First-principles data

Y$_2$AlGe$_2$ (space group P4/mbm, #127); r2SCAN meta-GGA; transmittance of daylight through a film 10 nm thick: 17 %